Formula	Space group	Functional	Calculated band gap [eV]	experiment
V2O5	No. 62	r2SCANh	3.30	V2O5 (Pmmn): band gap = 2.17 eV (n-type, bulk oxide)
C14H12F4I2N2	No. 14	revM06	6.19	-